GGA-PBEsol run on Mn2Ba3O8 [R-3m] finished: volume of the conventional unit cell (hexagonal axes, 39 atoms) = 589.1 Å³, volume per atom = 15.11 Å³
r²SCAN run on Al2Ir2Th3Ho5 [F-43m] finished: volume of the conventional unit cell (96 atoms) = 2466 Å³, volume per atom = 25.69 Å³
PET-MAD-S 1.6 (machine-learned potential) run on TiCs2F2Br2Cl2 [Fmmm] finished: volume of the conventional unit cell (Z = 4) = 1085 Å³
GGA-PBE run on Tl3Bi2Br9 [P-3m1] finished: volume of the conventional unit cell = 559.9 Å³, number of atoms in the cell = 14